{"formula": "rhombohedral RaAm(CO3)2F", "sg": "R-3m, No. 166", "xc": "DFT (r2SCAN)", "Am 6d electron count per atom (filled states)": 1.1, "occupied Am 6d band center relative to the valence band maximum [eV]": -5.46, "Am 5f electron count per atom (filled states)": 6.2, "occupied Am 5f band center relative to the valence band maximum [eV]": -0.60, "C 2p electron count per atom (filled states)": 1.4, "occupied C 2p band center relative to the valence band maximum [eV]": -7.33}
{"formula": "monoclinic Ac2Br5", "sg": "P21/m, No. 11", "xc": "r²SCAN+rVV10", "Ac 6d electron count per atom (filled states)": 1.6, "Ac 5f electron count per atom (filled states)": 0.4, "occupied Ac 5f band center relative to the valence band maximum [eV]": -4.51, "Br 4p electron count per atom (filled states)": 5.3, "occupied Br 4p band center relative to the valence band maximum [eV]": -4.71}